[r2SCAN, harmonic, at constant volume] Ga8RhTi2 (space group P4/mmm): harmonic heat capacity at 298 K by r2SCAN = 261 J/(mol K)